r2SCAN gives PaGa3 (I4/mmm, no. 139) a volume of the unit cell (Z = 2) of 158.2 Å³.